Hg3P2 [R-3m] | r²SCAN+rVV10 | unit-cell volume (hexagonal axes, 15 atoms) 400.8 Å³
Ag₄NiAu [P4/mmm] | HSE06 | unit-cell volume (6 atoms) 98.27 Å³ | volume per atom 16.38 Å³
ZnSeO₄ [I4₁/a] | r²SCAN+rVV10 | unit-cell volume (Z = 4) 273.6 Å³
LiTl₂CuSiTe₄ [Ima2] | r²SCAN+rVV10 | unit-cell volume 1050 Å³ | number of atoms in the cell 36
Mg₂Ag₂In [P4/mbm] | PBEsol | unit-cell volume 194.4 Å³ | number of formula units Z 2 | volume per atom 19.44 Å³
C₃H₃F₃N₄ [P2₁/c] | r²SCAN+rVV10 | unit-cell volume (52 atoms) 517.4 Å³ | volume per atom 9.950 Å³
PbSrRu₂O₆ [Imm2] | revPBE | unit-cell volume (Z = 2) 257.2 Å³
MnPtP [P4/nmm] | r²SCAN+rVV10 (remark: doubtful) | unit-cell volume (6 atoms) 91.00 Å³ | volume per atom 15.17 Å³
Ta₅Ni₄P₄ [I4/m] | r2SCAN | unit-cell volume (26 atoms) 342.7 Å³ | volume per atom 13.18 Å³
LaRuAsO [P4/nmm] | r2SCAN | unit-cell volume 145.8 Å³ | number of formula units Z 2 | volume per atom 18.23 Å³
stannite Cu₂CdGeSe₄ [I-42m] | r²SCAN+rVV10 | unit-cell volume 364.0 Å³ | number of formula units Z 2
Ti₅MoC₆ [C2/m] | r2SCAN | unit-cell volume 242.6 Å³ | number of formula units Z 2
L12 Cu₃Pd | MEAM (force field) | unit-cell volume 48.19 Å³ | number of formula units Z 1 | volume per atom 12.05 Å³
MgIn₂Se₂Te₂ [C2] | HSE06 | unit-cell volume 456.0 Å³ | number of formula units Z 2
Mo₄W₅ [P-3m1] | r²SCAN+rVV10+SOC | unit-cell volume (Z = 1) 141.0 Å³ | volume per atom 15.67 Å³
Fe₂Co₅Ni [I4/mmm] | PBEsol | unit-cell volume 169.2 Å³ | number of atoms in the cell 16
ordered ZnGa₀.₅Al₀.₅ [C2/m] | rMS-RPBEl | unit-cell volume 126.1 Å³ | number of atoms in the cell 8
Sn₂Ge₃Si₃ [Pm] | PET-OMat-S (machine-learned potential) | unit-cell volume 203.0 Å³ | number of formula units Z 1 | volume per atom 25.38 Å³
Ag₆TeS₆ [R-3m] | HSE06 | unit-cell volume (hexagonal axes, 39 atoms) 833.5 Å³
MgCu₂Ag [P4mm] | r2SCAN | unit-cell volume (76 atoms) 1145 Å³
Sc6SiSe5 [C2/m] | PBEsol | unit-cell volume 473.5 Å³ | number of atoms in the cell 24
Sr₂Ag₂NiO₂Se₂ [I4/mmm] | MS-PBEl (remark: doubtful) | unit-cell volume 331.9 Å³ | number of atoms in the cell 18
BiSb₃Zr₄O₁₄ [R-3m] | MACE-MPA-0+D3(BJ) (machine-learned potential) | unit-cell volume (hexagonal axes, Z = 3) 912.6 Å³
Sc₅GeSe₅ [C2/m] | r²SCAN+rVV10 | unit-cell volume (Z = 2) 480.7 Å³